Calculated properties

Rh3Li2Si5 in #72 by r2SCAN, from the optical spectrum -> plasma frequency ωp of the free electrons 3.12 eV
NiAs-type TiSe by r2SCAN+D4, from the optical spectrum -> plasma frequency ωp of the free electrons 2.15 eV
Zn8Cu15GeS24 in #156, wavelength: 555, thickness: 200 by r2SCAN, from the optical spectrum -> plasma frequency ωp of the free electrons 1.88 eV
CaAg2Al3 in P6/mmm by r2SCAN, from the optical spectrum -> plasma frequency ωp of the free electrons 5.48 eV